Calculated properties

* bismuth(III) telluride in C2/m, No. 12: r2SCAN+rVV10 shifted to the HSE06 gap calculated absorption onset relative to the band gap 0.28 eV, direct absorption onset at α = 10 μm⁻¹ 1.50 eV, absorption coefficient at 589 nm from direct transitions 67 per μm, η_max of an ideal 0.5 μm thick solar cell (direct transitions only) 23.5 %
* N3 Sn3 Y4 Zr2 in C2/c, No. 15: r²SCAN density of states at the Fermi level with spin-orbit coupling 0.30 per eV per atom
* Ca1 Ru1 Sb2 in P4/nmm, No. 129: r²SCAN unscreened Drude plasma frequency ħω_p 4.86 eV, minimum unscreened ħω_p over polarizations 1.66 eV, lowest volume plasmon energy Ep 15.84 eV, plasmonic quality factor −ε1/ε2 at 633 nm 0.41, solar absorptance αs (opaque) 40 %, light transmittance τv of a 10 nm layer 32 %
* Bi1 O6 Pt3 in Cmmm, No. 65: r²SCAN interband ε2 at 0.5 eV 9.6, interband ε2 at 0.75 eV 12, interband ε2 at 1 eV 7.1, interband ε2 at 1.25 eV 4.5, interband ε2 at 1.5 eV 2.3, interband ε2 at 2 eV 5.6
* Hf2RuAu6 in C2/m, (001) surface, 12.4 Å film: GGA-PBEsol work function Φ 4.62 eV
* chromium monophosphide in P-6m2, No. 187: r²SCAN average Bader volume of Cr 9.5 Å3, average Bader volume of P 14.7 Å3
* (11-20) ordered Ga0.5Al0.5Sb surface in R3m, No. 160: r2SCAN+rVV10 surface electron affinity at the semilocal level 4.16 eV, surface semilocal ionization energy 4.86 eV
* C6H6BrCdNO3 in P-1, No. 2, electron carriers: HSE06 with spin–orbit coupling Seebeck coefficient S at T = 900 K and doping concentration 1e+18 cm⁻³ -734 μV/K, Seebeck coefficient S at T = 900 K and doping concentration 1e+19 cm⁻³ -535 μV/K, Seebeck coefficient S at T = 900 K and doping concentration 1e+20 cm⁻³ -336 μV/K, Seebeck coefficient S at T = 900 K and doping concentration 1e+21 cm⁻³ -131 μV/K
* Sr2Pt4AgGe3 in P-4m2: r²SCAN real part of the dielectric function at 633 nm -6.5, imaginary dielectric function ε2(633 nm) 11
* ordered PdIn0.25Al0.75 in R-3m, No. 166: r²SCAN avg. Bader charge (Pd) -1.46 e, avg. Bader charge (In) 0.58 e, avg. Bader charge (Al) 1.76 e
* Ag1 As4 Ca2 Ni3 in P-4m2, No. 115: r²SCAN main component Vzz of the EFG tensor at Ca 0.56 ×10²¹ V/m², Ca quadrupolar asymmetry parameter ηQ 0.49, magnitude of CQ(Ca) 0.551 MHz, max. NQR freq. (Ca) 0.115 MHz, main component Vzz of the EFG tensor at Ag 0.23 ×10²¹ V/m², Ag quadrupolar asymmetry parameter ηQ 0.00
* (20-1) beta-GaAlO3 surface, half a layer of Al termination above 2 O, from the bulk band edges: r²SCAN surface IP 7.67 eV
* C1 Cs1 N1 O1 in R3m, No. 160: LDA cell volume per atom 24.3 Å3/atom
* Rh3 Ru1 Sr8 in Pm-3m, No. 221: GGA-PBEsol lowest optical-branch frequency at the BZ center (negative for an imaginary mode) -37.02 cm⁻¹
* CsCdBr3 in P63/mmc: r2SCAN+rVV10 minimum Cd–Br interatomic distance 2.78 Å, minimum Cs–Br interatomic distance 3.82 Å
* (11-20) Ba1 Ge2 Pd1 surface in R-3m, No. 166, slab thickness = 12.8 Å: HSE (remark: doubtful: it includes the strain energy of another functional's geometry) E_surf 0.69 J m⁻²